Calculated properties

According to MN15-L, WTi2O6 (C2, monoclinic) has a theoretical E_g of 0.0 eV.
At the PBEsol level, TiFeAs (P-62m, hexagonal) shows a theoretical E_g of 0.0 eV.
At the HSE06 level, Co4Ge3Sb6Se3 (R-3, rhombohedral) shows a theoretical E_g of 0.8 eV.
According to r²SCAN+SOC, Ge4SSe2Te (C2/m) has a theoretical E_g of 0.2 eV.
According to HSE06, Sr5Ga6O14 (P21/c, monoclinic) has a theoretical E_g of 4.8 eV.
At the HSE06+D3 level, B15PN16 (R3m) shows a theoretical E_g of 3.9 eV.
According to HSE06, FrBe2BO3F2 (R32, rhombohedral) ((0001)-plane biaxial strain: +2%, cell clamped out of plane) has a theoretical E_g of 7.2 eV.
According to HSE06, Fe9(PO4)8 (P-1, triclinic) has a theoretical E_g of 1.6 eV.